r2SCAN+rVV10 with HSE06 band edges gives a NaF(100) (Fm-3m)/Ag2SiS3(001) (P2_1/c) junction a band offset VBM(film) − VBM(substrate) of -2.91 eV and a band offset CBM(film) − CBM(substrate) of 3.42 eV.
LDA (VWN) gives PdInSn in P6_3mc, #186 a calculated bandgap of 0.00 eV.
r2SCAN+rVV10 gives C13H19NO5 in P2_1, #4 a volume of 8.4 A^3/atom.
r2SCAN gives Ir2Pt in I4/mmm, #139 a resistivity–mean free path product along the worst axis of 5.44 ×10⁻¹⁶ Ω m².
r2SCAN gives Ho2OsGe2 in C2/m a phonon cutoff energy of 34 meV.
r2SCAN+rVV10 with HSE06 band edges gives C2 BaTi2O5(10-1) on P-4m2 AlGaAs2(100) [zincblende (110)] a band offset VBM(film) − VBM(substrate) of -2.93 eV and a band offset CBM(film) − CBM(substrate) of -1.11 eV.
r2SCAN gives Li5AlO4 in Pbca, #61 a single-crystal elastic constant C11 of 159 GPa, a single-crystal elastic constant C12 of 54.1 GPa, a single-crystal elastic constant C13 of 59.0 GPa, a single-crystal elastic constant C22 of 158 GPa, a single-crystal elastic constant C23 of 52.9 GPa and a single-crystal elastic constant C33 of 150 GPa.
r2SCAN gives the 193Ir Mössbauer resonance in Sc2IrGa in P4/mmm, #123 an Ir Mössbauer isomer shift with respect to iridium metal of 1.25 mm/s.
r2SCAN predicts that Na2GeO3 in Cmc21 has a bulk modulus K of 61 GPa.
r2SCAN gives Ba5Ag5Zn2 in C2/m an average net Bader charge per Ba atom of 1.16 e, an average net Bader charge per Ag atom of -1.00 e and an average net Bader charge per Zn atom of -0.40 e.
r2SCAN+rVV10 shifted to the HSE06 gap gives Sr5Sn2P6 in Pbam, #55 a refractive index in the long-wavelength limit of 2.95, an ion-clamped dielectric constant of 8.71, a refractive index at 589 nm of 3.38, a double refraction at long wavelengths of 0.090, a birefringence (λ = 589 nm) of 0.074 and a direct-transition absorption onset at α = 1 × 10⁴ cm⁻¹ of 1.30 eV.
HSE06 predicts that K5PaO5 in C2/m, #12 has a calculated Eg^dir of 3.61 eV, a calculated SOC-corrected band gap of 3.31 eV and a calculated Eg^dir (with SOC) of 3.33 eV.
r2SCAN + SOC predicts that p-type transport in TiGeO4 in P2_1/c, #14 has a Seebeck coefficient at room temperature and a carrier concentration of 1e+18 cm⁻³ of 561 μV K⁻¹, a Seebeck coefficient at room temperature and a carrier concentration of 1e+19 cm⁻³ of 364 μV K⁻¹, a Seebeck coefficient at room temperature and a carrier concentration of 1e+20 cm⁻³ of 177 μV K⁻¹ and a Seebeck coefficient at room temperature and a carrier concentration of 1e+21 cm⁻³ of 50 μV K⁻¹.
HSE06 + SOC gives electrons in CaH2P2O7 in C2/c a Seebeck coefficient at 600 K and a carrier concentration of 1e+18 cm⁻³ of -500 μV K⁻¹, a Seebeck coefficient at 600 K and a carrier concentration of 1e+19 cm⁻³ of -304 μV K⁻¹ and a Seebeck coefficient at 600 K and a carrier concentration of 1e+20 cm⁻³ of -129 μV K⁻¹.
r2SCAN gives MnV2Se2S2 in C2/m, #12 an average phonon frequency of 196 1/cm, a Debye characteristic temperature from the first moment of the phonon spectrum of 377 K, a max. phononic bandgap width of 0 1/cm, a zero-point energy of 36.5 meV atom⁻¹ and a mass-specific isochoric heat capacity at 298 K of 0.424 J g⁻¹ K⁻¹.
PBEsol predicts that BaScIn2 in P4/mmm, #123 (at the lattice parameters of BaYIn2) has a near-Fermi-level density of states (DOS, window half-width ≈ 0.2 eV) of 0.804 states/eV per atom and a ⟨vF⟩ of 3.770 10⁵ m/s.